1. amorphous Zr50Ti30Pb20 oxide: r²SCAN+rVV10 (remark: a learned potential made the glass; this method failed its lab check; its conductivities tend to be low) Allen–Feldman thermal conductivity κ$_{AF}$ at T = 100 K 0.379 W m-1 K-1, Allen–Feldman thermal conductivity κ$_{AF}$ at T = 150 K 0.547 W m-1 K-1, Allen–Feldman thermal conductivity κ$_{AF}$ at T = 200 K 0.670 W m-1 K-1, Allen–Feldman thermal conductivity κ$_{AF}$ at T = 250 K 0.757 W m-1 K-1, Allen–Feldman thermal conductivity κ$_{AF}$ at T = 400 K 0.894 W m-1 K-1, Allen–Feldman thermal conductivity κ$_{AF}$ at T = 500 K 0.936 W m-1 K-1